Calculated properties

- CuZn2InSe4 (I-42m), Zn vacancy: r2SCAN with HSE06 band edges (remark: further charges may be stable) number of unpaired electrons per defect of charge -1 1, number of unpaired electrons per defect of charge -2 0.00
- rock-salt BaO (Fm-3m), C on O's site: r2SCAN with HSE06 band edges (remark: further charges may be stable) number of unpaired electrons per defect of charge +4 0.00, number of unpaired electrons per defect of charge 0 2, number of unpaired electrons per defect of charge -1 1
- triclinic Ge₂MgO₅ (P1̄), substitutional F impurity at the O site (F_O), Wyckoff site 2i, x = 0.12, y = 0.95, z = 0.25: r2SCAN with HSE06 band edges (remark: further charges may be stable) number of unpaired electrons per defect of charge +1 0.00, number of unpaired electrons per defect of charge 0 1
- BeZnGe2As4 (I-42m), Ni on Zn's site: r2SCAN with HSE06 band edges number of unpaired electrons per defect of charge 0 2
- monoclinic AlCuSeTe (Cc), Al vacancy (V_Al): r2SCAN with HSE06 band edges (remark: further charges may be stable) number of unpaired electrons per defect of charge -1 0.00, number of unpaired electrons per defect of charge -2 1, number of unpaired electrons per defect of charge -3 0.00
- Ca2MgWO6 (P21/c), La on Ca's site: r2SCAN with HSE06 band edges (remark: further charges may be stable) number of unpaired electrons per defect of charge +1 0.00, number of unpaired electrons per defect of charge 0 1
- monoclinic Li₅TaO₅ (lithium tantalum oxide) (C2/m), O vacancy (V_O), Wyckoff site 4i, x = 0.16, y = 0, z = 0.82: r2SCAN with HSE06 band edges number of unpaired electrons per defect of charge +2 0.00, number of unpaired electrons per defect of charge +1 1, number of unpaired electrons per defect of charge 0 0.00, number of unpaired electrons per defect of charge -1 1
- chalcopyrite copper aluminium diselenide, Al antisite on the Se site (Al_Se): r2SCAN with HSE06 band edges number of unpaired electrons per defect of charge +1 0.00, number of unpaired electrons per defect of charge 0 1, number of unpaired electrons per defect of charge -1 0.00
- monoclinic GaTe (C2/m), N on Te's site, site 4i at 0.34 0 0.32: r2SCAN+rVV10 with HSE06 band edges number of unpaired electrons per defect of charge 0 1, number of unpaired electrons per defect of charge -1 0.00
- galena (PbS) (Fm-3m), interstitial Cr: r2SCAN+rVV10 with HSE06 band edges (remark: further charges may be stable) number of unpaired electrons per defect of charge +3 3, number of unpaired electrons per defect of charge +2 4, number of unpaired electrons per defect of charge +1 5
- ordoñezite (zinc antimonate), Zn antisite on the Sb site (Zn_Sb): r2SCAN with HSE06 band edges number of unpaired electrons per defect of charge +1 4, number of unpaired electrons per defect of charge 0 3, number of unpaired electrons per defect of charge -1 2, number of unpaired electrons per defect of charge -2 1, number of unpaired electrons per defect of charge -3 0.00
- Cu3VSe4 (P-43m), V on Cu's site: r2SCAN with HSE06 band edges (remark: further charges may be stable) number of unpaired electrons per defect of charge +1 3, number of unpaired electrons per defect of charge 0 2
- orthorhombic aluminium oxide (Pbcn), substitutional Mg impurity at the Al site (Mg_Al): r2SCAN with HSE06 band edges (remark: further charges may be stable) number of unpaired electrons per defect of charge 0 1, number of unpaired electrons per defect of charge -1 0.00
- KNb3O8 (Cmcm), Ti on Nb's site, site 4c at 0 0.76 0.25: r2SCAN with HSE06 band edges number of unpaired electrons per defect of charge +2 1, number of unpaired electrons per defect of charge +1 0.00, number of unpaired electrons per defect of charge -1 0.00
- monoclinic GeO₅Pb₃ (P2₁), Pb vacancy (V_Pb), site at 0.01 0 0.02, multiplicity 2, Wyckoff letter a: r2SCAN with HSE06 band edges (remark: further charges may be stable) number of unpaired electrons per defect of charge +2 0.00, number of unpaired electrons per defect of charge -1 1, number of unpaired electrons per defect of charge -2 0.00
- scheelite-type barium tungsten oxide (I4₁/a), W vacancy (V_W): r2SCAN with HSE06 band edges number of unpaired electrons per defect of charge +2 2, number of unpaired electrons per defect of charge +1 1, number of unpaired electrons per defect of charge 0 0.00, number of unpaired electrons per defect of charge -1 1, number of unpaired electrons per defect of charge -3 1, number of unpaired electrons per defect of charge -4 0.00
- orthorhombic ordered MgSe₀.₇₅S₀.₂₅ (Pmn2₁), interstitial Mg (Mgᵢ): r2SCAN+rVV10 with HSE06 band edges (remark: further charges may be stable) number of unpaired electrons per defect of charge +2 0.00, number of unpaired electrons per defect of charge +1 1
- orthorhombic CuSScSe₂Sr (Cmcm), Sr vacancy (V_Sr): r2SCAN with HSE06 band edges (remark: further charges may be stable) number of unpaired electrons per defect of charge -1 1, number of unpaired electrons per defect of charge -2 0.00
- monoclinic AsAuOS (P2₁), interstitial H atom (Hᵢ): r2SCAN with HSE06 band edges number of unpaired electrons per defect of charge +1 0.00, number of unpaired electrons per defect of charge 0 1, number of unpaired electrons per defect of charge -1 0.00
- cubic ordered AlSb₀.₁₂₅As₀.₈₇₅ (F4̄3m), Sb vacancy (V_Sb): r2SCAN with HSE06 band edges (remark: further charges may be stable) number of unpaired electrons per defect of charge +3 0.00, number of unpaired electrons per defect of charge +1 0.00, number of unpaired electrons per defect of charge 0 1, number of unpaired electrons per defect of charge -1 0.00
- Al4SnO7 (Pmn21), N on O's site, site 4b at 0.22 0.36 0.17: r2SCAN with HSE06 band edges (remark: further charges may be stable) number of unpaired electrons per defect of charge 0 1, number of unpaired electrons per defect of charge -1 0.00
- tetragonal C₄H₆AgN₃ (I4̄2d), substitutional Si impurity at the N site (Si_N), reduced coordinates (0.12, 0.72, 0.23), position 16e: r2SCAN+rVV10 with HSE06 band edges number of unpaired electrons per defect of charge +1 0.00, number of unpaired electrons per defect of charge 0 1, number of unpaired electrons per defect of charge -1 0.00
- tetragonal Cd₄BeS₅ (cadmium beryllium sulfide) (I4̄), Cd vacancy (V_Cd): r2SCAN with HSE06 band edges (remark: further charges may be stable) number of unpaired electrons per defect of charge +4 0.00, number of unpaired electrons per defect of charge +2 0.00, number of unpaired electrons per defect of charge 0 0.00, number of unpaired electrons per defect of charge -1 1, number of unpaired electrons per defect of charge -2 0.00
- SrCaNF (R3m), N vacancy: r2SCAN with HSE06 band edges (remark: further charges may be stable) number of unpaired electrons per defect of charge +3 0.00, number of unpaired electrons per defect of charge +2 1, number of unpaired electrons per defect of charge +1 0.00